Calculated properties

[DFT-r2SCAN] BaRhSn2Ge (I4mm): optical absorption per unit volume of a small spherical particle in water between 400 and 700 nm = 17 μm²/μm³, optical absorption per unit volume of a small spherical particle in water between 700 and 1350 nm = 5.6 μm²/μm³
[DFT-r2SCAN] Ni2TaGa (P63/mmc): optical absorption per unit volume of a small spherical particle in water between 400 and 700 nm = 8.0 μm²/μm³, optical absorption per unit volume of a small spherical particle in water between 700 and 1350 nm = 4.4 μm²/μm³
[DFT-r2SCAN] ZrNiB4 (Cmmm): optical absorption per unit volume of a small spherical particle in water between 400 and 700 nm = 15 μm²/μm³, optical absorption per unit volume of a small spherical particle in water between 700 and 1350 nm = 6.3 μm²/μm³
[DFT-r2SCAN] Pt12CuSn3 (P4/mmm): optical absorption per unit volume of a small spherical particle in water between 400 and 700 nm = 11 μm²/μm³, optical absorption per unit volume of a small spherical particle in water between 700 and 1350 nm = 2.8 μm²/μm³
[DFT-r2SCAN] ZrPSe (Immm): optical absorption per unit volume of a small spherical particle in water between 400 and 700 nm = 6.8 μm²/μm³, optical absorption per unit volume of a small spherical particle in water between 700 and 1350 nm = 5.8 μm²/μm³
[r2SCAN+rVV10] La2PtSe (P63/mmc): optical absorption per unit volume of a small spherical particle in water between 400 and 700 nm = 12 μm²/μm³, optical absorption per unit volume of a small spherical particle in water between 700 and 1350 nm = 13 μm²/μm³
[r2SCAN+rVV10] La4YAs5 (I4/m): optical absorption per unit volume of a small spherical particle in water between 400 and 700 nm = 10 μm²/μm³, optical absorption per unit volume of a small spherical particle in water between 700 and 1350 nm = 4.4 μm²/μm³
[DFT-r2SCAN] YSc2RhAl3Si2 (Amm2): optical absorption per unit volume of a small spherical particle in water between 400 and 700 nm = 11 μm²/μm³, optical absorption per unit volume of a small spherical particle in water between 700 and 1350 nm = 3.9 μm²/μm³
[DFT-r2SCAN] YMgAl4 (P-3m1): optical absorption per unit volume of a small spherical particle in water between 400 and 700 nm = 8.8 μm²/μm³, optical absorption per unit volume of a small spherical particle in water between 700 and 1350 nm = 3.1 μm²/μm³
[DFT-r2SCAN] CeMoN3 (Pnma): optical absorption per unit volume of a small spherical particle in water between 400 and 700 nm = 14 μm²/μm³, optical absorption per unit volume of a small spherical particle in water between 700 and 1350 nm = 6.9 μm²/μm³
[DFT-r2SCAN] Mg2Pd2InGa (Pmc21): optical absorption per unit volume of a small spherical particle in water between 400 and 700 nm = 19 μm²/μm³, optical absorption per unit volume of a small spherical particle in water between 700 and 1350 nm = 3.9 μm²/μm³
[DFT-r2SCAN] YMgRhIr (F-43m): optical absorption per unit volume of a small spherical particle in water between 400 and 700 nm = 25 μm²/μm³, optical absorption per unit volume of a small spherical particle in water between 700 and 1350 nm = 5.0 μm²/μm³
[r2SCAN+rVV10] HgSnSe (P3m1): optical absorption per unit volume of a small spherical particle in water between 400 and 700 nm = 7.9 μm²/μm³, optical absorption per unit volume of a small spherical particle in water between 700 and 1350 nm = 2.0 μm²/μm³
[DFT-r2SCAN] Sc3RuRh2Si3 (Amm2): optical absorption per unit volume of a small spherical particle in water between 400 and 700 nm = 15 μm²/μm³, optical absorption per unit volume of a small spherical particle in water between 700 and 1350 nm = 4.0 μm²/μm³
[DFT-r2SCAN] MoRh5Pt2 (Pbam): optical absorption per unit volume of a small spherical particle in water between 400 and 700 nm = 6.5 μm²/μm³, optical absorption per unit volume of a small spherical particle in water between 700 and 1350 nm = 1.8 μm²/μm³
[DFT-r2SCAN] Zn5Ga2 (I4/mmm): optical absorption per unit volume of a small spherical particle in water between 400 and 700 nm = 4.0 μm²/μm³, optical absorption per unit volume of a small spherical particle in water between 700 and 1350 nm = 0.80 μm²/μm³